- La2Br4ICl (Amm2), +3.6% shear, axes [010] and [100]: MS1 energy difference ΔE with respect to the unstrained lattice 2.160 meV atom⁻¹, shear stress component 0.530 GPa
- BaSrZr2O6 (Imm2), +2% uniaxial strain along [100]: PET-MAD-S 1.6 (machine-learned potential) energy difference ΔE with respect to the unstrained lattice 3.944 meV atom⁻¹, σ_uniaxial (tensile > 0) 4.378 GPa
- Sn3Ge3Se5Te (P4mm), (001) biaxial strain, ε = +1.6%: r²SCAN energy difference ΔE with respect to the unstrained lattice 5.307 meV atom⁻¹, mean in-plane stress (negative in compression) 2.044 GPa
- MgRh5 (R32), (0001) biaxial strain, ε = +1.2%: PET-OMat-S (machine-learned potential) energy difference ΔE with respect to the unstrained lattice 4.501 meV atom⁻¹, mean in-plane stress (negative in compression) 4.080 GPa
- X2 phase YSO, +1.5% biaxial strain in (010), no Poisson relaxation: PET-MAD-S 1.6 (machine-learned potential) energy difference ΔE with respect to the unstrained lattice 5.031 meV atom⁻¹, mean in-plane stress (negative in compression) 3.848 GPa
- MgHgZnCdTe4 (Cm), -2% biaxial strain in the (010) plane: PBEsol energy difference ΔE with respect to the unstrained lattice 5.072 meV atom⁻¹, mean in-plane stress (negative in compression) -1.216 GPa
- Ba3SrNb2O9 (P-3m1), under uniaxial strain of +3% in the [11-20] direction: MACE-MPA-0 (machine-learned potential) energy difference ΔE with respect to the unstrained lattice 5.763 meV atom⁻¹, σ_uniaxial (tensile > 0) 3.707 GPa
- Zn4InGaO7 (P63/mmc), +2% uniaxial strain along [1-100]: PBEsol energy difference ΔE with respect to the unstrained lattice 2.066 meV atom⁻¹, σ_uniaxial (tensile > 0) 2.858 GPa